CsKGeSe2S (C2/m, No. 12); r²SCAN+rVV10; Ge–Se nearest-neighbor distance 2.29 Å; Ge–S nearest-neighbor distance 2.31 Å; K–Se nearest-neighbor distance 3.26 Å; Cs–Se nearest-neighbor distance 3.58 Å
Cs2O2 (Immm); r²SCAN+rVV10; effective mass of electrons 0.60 m_0
Tl2PuTe3 (C2/m, No. 12); r²SCAN+rVV10; Fermi-level density of states g(E_F) in the presence of SOC 0.57 per eV per atom
Tl2CaMgCl6 (C2/m, No. 12); r²SCAN+rVV10; formation energy per atom -2.0 eV/atom
NaBa3TaO6 (R-3c, No. 167), positive charge carriers (holes); HSE06 + spin-orbit coupling (remark: The holes are so heavy that they may hop rather than move in bands, which the calculation assumes); thermoelectric power at 600 K and a carrier density of 1e+18 cm⁻³ 816 μV/K; thermoelectric power at 600 K and a carrier density of 1e+19 cm⁻³ 618 μV/K; thermoelectric power at 600 K and a carrier density of 1e+20 cm⁻³ 420 μV/K; thermoelectric power at 600 K and a carrier density of 1e+21 cm⁻³ 222 μV/K
CdTeO3 (Pbca, No. 61), temperature: 300; Boltzmann equation in r²SCAN; r2SCAN average phonon linewidth-to-frequency ratio at 300 K 3.9 %; r2SCAN coherence fraction κ_C/(κ_P + κ_C) at 300 K 32 %
YScPd4Zn2 (R-3m, No. 166); r2SCAN meta-GGA; elastic constant C11 175 GPa; elastic constant C12 108 GPa; elastic constant C13 86.8 GPa; elastic constant C33 97.2 GPa; elastic constant C44 29.8 GPa; elastic constant C14 -23.6 GPa
Li6S2Se (I4/mmm, No. 139); DFT-LDA; min. optical phonon freq. at Γ (imag. as negative) 117.2 cm^-1
LiCuPtO4 (Imma); r²SCAN shifted to the HSE06 gap; calculated onset energy in excess of the band gap E_g 0.17 eV; lowest photon energy with direct absorption coefficient α_dir ≥ 10 μm⁻¹ 2.69 eV; linear absorption coefficient (direct transitions, 589 nm) 1.9 per μm; ideal PCE at 0.5 μm absorber thickness (direct transitions only) 18.1 %
AgTcBr5 (C2/c, No. 15); r²SCAN+rVV10; electron density-of-states effective mass 3.7 m_0; effective density of states at the conduction band edge at 300 K 1.8e+20 cm⁻³; splitting between the lowest CB and the next like-spin CB 0.28 eV; hole effective mass m_p* 2.3 m_0; density-of-states mass m_d* for holes 3.9 m_0; 300 K effective density of valence-band states N_V 1.9e+20 cm⁻³
half-Heusler VCoSn (F-43m, No. 216); r2SCAN meta-GGA; Co–Sn nearest-neighbor distance 2.49 Å; V–Co nearest-neighbor distance 2.49 Å
double perovskite Sr2ErMoO6; HSE06 hybrid DFT (remark: 4f levels left out); calculated band gap 1.2 eV
SrZr4(AsO4)6 (R-3), Al on Zr's site, site 6c at 0 0 0.15; r²SCAN with HSE06 band edges (remark: further charges may be stable); full width at half maximum of the emission band at 300 K for electron capture at charge 0 0.84 eV
CaPt4Au8 (I4/mmm, No. 139); r2SCAN meta-GGA; real dielectric function ε_1(633 nm) -4.2; ε″(633 nm) 15
PrGa6 (P4/nbm, No. 125); r2SCAN meta-GGA; smallest gallium–gallium separation d_min 2.45 Å; Pr–Ga nearest-neighbor distance 3.19 Å
La2Pt2Sn (P4/mbm, No. 127); r2SCAN meta-GGA; optical reflectivity R at 450 nm 47 %; optical reflectivity R at 550 nm 45 %; optical reflectivity R at 633 nm 43 %; optical reflectivity R at 650 nm 44 %
LaLuH4 (P4/mmm, No. 123), periodic 1/1 multilayer; LAK; average volume per atom 13 Å^3/atom
ordered LiHf0.5Zr0.5ON (P4/mmm, No. 123); r2SCAN meta-GGA; average Li Bader charge 0.89 e; average Hf Bader charge 2.47 e; average Zr Bader charge 2.43 e; average O Bader charge -1.47 e; average N Bader charge -1.88 e
SrNi (Cmcm); r2SCAN meta-GGA; maximum ρλ over the transport axes 42.5 ×10⁻¹⁶ Ω m²
CdBr2 on HfS3; HSE06 with r²SCAN's spin-orbit shift; calculated band gap of HfS3 1.94 eV; calculated band gap of CdBr2 4.38 eV
Sc8ZrN6 (R-3); r2SCAN meta-GGA; number of interstitial electrons per formula unit 1.99
YWB4 (Pbam, No. 55); r2SCAN meta-GGA; Y 4d electron count per atom (filled states) 2.0; mean energy of the filled yttrium 4d states measured from the valence band edge -3.71 eV; W 5d electron count per atom (filled states) 4.8; mean energy of the filled tungsten 5d states measured from the valence band edge -3.29 eV; B 2p electron count per atom (filled states) 2.5; mean energy of the filled boron 2p states measured from the valence band edge -4.43 eV
ThCu2Sn2 (P4/nmm); r2SCAN meta-GGA; Cu–Sn nearest-neighbor distance 2.49 Å; Th–Sn nearest-neighbor distance 3.35 Å
Sr2Ni3PtSn4 (P-4m2, No. 115); r2SCAN meta-GGA; Im ε_inter at ħω = 3 eV 7.4; Im ε_inter at ħω = 5 eV 6.9